Calculations on CoO2H (space group R-3m) with GGA-PBEsol yield a unit cell volume (hexagonal axes, 12 atoms) of 90.36 Å³ and a volume per atom of 7.530 Å³.
With DFT-LDA, we obtain for Cd2SSe (space group No. 31) a unit cell volume of 207.4 Å³, a number of formula units Z of 2 and a volume per atom of 25.92 Å³.
With MACE-MPA-0 (machine-learned potential), we obtain for Sc4AlN5 (space group No. 87) a unit cell volume of 218.0 Å³ and a number of formula units Z of 2.
With r²SCAN, we obtain for Gd4Ti3O12 (space group P-1) a unit cell volume (Z = 2) of 438.1 Å³.